DFT results

| Formula | Space group | Theory | Maximum longitudinal piezoelectric coefficient e<sub>33</sub>* [C m⁻²] | Maximum longitudinal piezoelectric coefficient d<sub>33</sub>* [pC/N] | max. shear d coefficient [pC/N] | Absolute value of the hydrostatic piezoelectric modulus d<sub>h</sub> [pC/N] | Effective g<sub>33</sub> along the optimum direction [mV m/N] | Highest electromechanical coupling constant K² (thickness mode) [%] |
|---|---|---|---|---|---|---|---|---|
| La<sub>3</sub>CuSnS<sub>7</sub> | P6<sub>3</sub> | DFT-r2SCAN | 1.48 | 64.3 | 69.1 | 15.5 | 225 | 17.8 |